Within r2SCAN, PdMgBaGe2 (No. 119) is found to have an energy above hull of 63 meV/atom, a cohesive energy of 3.72 eV/atom, a states at Fermi level of 0.38 per eV per atom, an unenhanced Sommerfeld coefficient of 4.45 mJ/(mol K²) and a density of 6.12 g/cm³.
Ba2ZrTaS6 (P21/c) was studied in r2SCAN, where its energy above hull equals 38 meV/atom, its cohesive energy equals 5.46 eV/atom, its states at Fermi level equals 0.22 per eV per atom, its unenhanced Sommerfeld coefficient equals 5.2 mJ/(mol K²), its density equals 5.11 g/cm³ and its formation energy with spin-orbit coupling equals -1.918 eV/atom.
Within r²SCAN+rVV10, Bi4AuPt3Ba2 (No. 115) is found to have an energy above hull of 18 meV/atom, a cohesive energy of 4.34 eV/atom, a states at Fermi level of 0.47 per eV per atom, an unenhanced Sommerfeld coefficient of 11.0 mJ/(mol K²), a density of 11.85 g/cm³ and a formation energy with spin-orbit coupling of -0.582 eV/atom.
Within r2SCAN, YScZn2 (Fm-3m) is found to have an energy above hull of 15 meV/atom, a cohesive energy of 3.15 eV/atom, a states at Fermi level of 0.85 per eV per atom, an unenhanced Sommerfeld coefficient of 8.04 mJ/(mol K²) and a density of 5.34 g/cm³.
Within r2SCAN, Pd8Al2Ge (Immm) is found to have an energy above hull of 62 meV/atom, a cohesive energy of 4.55 eV/atom, a states at Fermi level of 0.36 per eV per atom, an unenhanced Sommerfeld coefficient of 9.3 mJ/(mol K²) and a density of 9.91 g/cm³.
AuPd3B (No. 38) was studied in r2SCAN, where its energy above hull equals 59 meV/atom, its cohesive energy equals 4.55 eV/atom, its states at Fermi level equals 0.33 per eV per atom, its unenhanced Sommerfeld coefficient equals 3.90 mJ/(mol K²), its density equals 12.34 g/cm³ and its formation energy with spin-orbit coupling equals -0.166 eV/atom.
Zn3V4Sc2C3 (No. 15) was studied in r2SCAN, where its energy above hull equals 0.0 meV/atom, its cohesive energy equals 5.07 eV/atom, its states at Fermi level equals 0.53 per eV per atom, its unenhanced Sommerfeld coefficient equals 15.0 mJ/(mol K²) and its density equals 5.64 g/cm³.
Ga3RhZr3 (No. 63) was studied in r2SCAN, where its energy above hull equals 70 meV/atom, its cohesive energy equals 5.16 eV/atom, its states at Fermi level equals 0.77 per eV per atom, its unenhanced Sommerfeld coefficient equals 12.67 mJ/(mol K²) and its density equals 7.66 g/cm³.
Within r2SCAN, Y4MgRh2Cu (P4/mmm) is found to have an energy above hull of 88 meV/atom, a cohesive energy of 4.60 eV/atom, a states at Fermi level of 0.59 per eV per atom, an unenhanced Sommerfeld coefficient of 11.20 mJ/(mol K²) and a density of 6.27 g/cm³.
Within r2SCAN, Au5RuLa6 (No. 71) is found to have an energy above hull of 73 meV/atom, a cohesive energy of 4.64 eV/atom, a states at Fermi level of 0.80 per eV per atom, an unenhanced Sommerfeld coefficient of 22.6 mJ/(mol K²), a density of 10.25 g/cm³ and a formation energy with spin-orbit coupling of -0.737 eV/atom.
Within r²SCAN+rVV10, PdBa2Sb2 (No. 12) is found to have an energy above hull of 41 meV/atom, a cohesive energy of 3.98 eV/atom, a states at Fermi level of 0.49 per eV per atom, an unenhanced Sommerfeld coefficient of 5.80 mJ/(mol K²), a density of 6.20 g/cm³ and a formation energy with spin-orbit coupling of -1.079 eV/atom.
K3Ag2NiF9 (P-3m1) was studied in r²SCAN+U, where its energy above hull equals 15 meV/atom, its states at Fermi level equals 0.11 per eV per atom, its unenhanced Sommerfeld coefficient equals 3.9 mJ/(mol K²) and its density equals 4.16 g/cm³.
V5Nb5Si6 (No. 6) was studied in r2SCAN, where its energy above hull equals 26 meV/atom, its cohesive energy equals 5.89 eV/atom, its states at Fermi level equals 0.60 per eV per atom, its unenhanced Sommerfeld coefficient equals 22.4 mJ/(mol K²) and its density equals 6.38 g/cm³.
Within r2SCAN, Zn2Rh3Sr (No. 191) is found to have an energy above hull of 16 meV/atom, a cohesive energy of 3.90 eV/atom, a states at Fermi level of 0.81 per eV per atom, an unenhanced Sommerfeld coefficient of 11.40 mJ/(mol K²) and a density of 8.39 g/cm³.
Within r2SCAN, Zr2Ti2Co2In5 (P2/m) is found to have an energy above hull of 41 meV/atom, a cohesive energy of 4.17 eV/atom, a states at Fermi level of 0.35 per eV per atom, an unenhanced Sommerfeld coefficient of 9.1 mJ/(mol K²) and a density of 7.66 g/cm³.
Sn4PdIrCa2 (No. 38) was studied in r2SCAN, where its energy above hull equals 9 meV/atom, its cohesive energy equals 4.20 eV/atom, its states at Fermi level equals 0.37 per eV per atom, its unenhanced Sommerfeld coefficient equals 6.88 mJ/(mol K²), its density equals 7.81 g/cm³ and its formation energy with spin-orbit coupling equals -0.640 eV/atom.